Simulation summary

r2SCAN meta-GGA run on CaPo6Te2 [P4/nmm] finished: total spin moment = 0.00 μB per formula unit
DFT (PBEsol) run on Fe3Pd [Cmmm] (remark: another spin order may be lower) finished: total spin moment = 8.05 μB per formula unit
r²SCAN+U run on LiCu3Ti2O6 [P63/mcm] finished: total spin moment = 0.00 μB per formula unit
DFT (PBEsol) run on LaNbO4 [I41/a] finished: total spin moment = 0.00 μB per formula unit
r²SCAN+rVV10 run on C5H11CuN3O3 [P-1] finished: total spin moment = 0.00 μB per formula unit
r2SCAN meta-GGA run on BaGeRuO5 [C2/c] finished: total spin moment = 0.00 μB per formula unit
DFT (PBE) run on Sr2ZrVO6 [P4/mmm] (remark: another spin order may be lower) finished: total spin moment = 0.97 μB per formula unit
r²SCAN+rVV10 run on CdP2 [Pna21] finished: total spin moment = 0.00 μB per formula unit